Formula; Space group; Functional; Remark; Result
monoclinic BiSrNaSe3; C2/m, #12; r2SCAN meta-GGA; -; "modulus of rigidity (G) 24 GPa; Young's modulus 61 GPa"
tetragonal SbB3N4; P-4m2, #115; DFT (PBEsol); -; formation energy per atom -0.47 eV/atom
P4/mmm CoPt(101) on P63/mmc Mg(0001); -; r2SCAN+rVV10; -; "interfacial work of separation 2.98 J m-2; minimum atom–atom distance between film and substrate 2.51 Å; work function of CoPt minus that of Mg 1.15 eV"
half-Heusler IrTiSb; -; r2SCAN + SOC; The undoped crystal's own electrons and holes change the coefficient by 10 μV/K or more up to 10¹⁹ per cm³ at 900 K, and the second set's often at heavier doping and lower temperature too. Those values hang on the gap, and on giving electrons and holes the same relaxation time. HSE06 gives these bands a gap of 1.59 eV; "σ/τ at zero doping and T = 600 K 0.0011 ×10¹⁸ per Ω m s; σ/τ at zero doping and T = 900 K 0.044 ×10¹⁸ per Ω m s"